First-principles data

Calculations on CaNb2O6 [Pbcn] with HSE06 yield a unit cell volume of 454.0 Å³ and a number of formula units Z of 4. With PBEsol, we obtain for MoFeNi [P3m1] a unit cell volume (3 atoms) of 37.43 Å³. Calculations on B2 MgAg [Pm-3m] with PBEsol yield a unit cell volume (2 atoms) of 35.31 Å³. With r2SCAN, we obtain for SmZn$_{3}$N$_{3}$ [R3m] a unit cell volume (hexagonal axes, 21 atoms) of 267.5 Å³.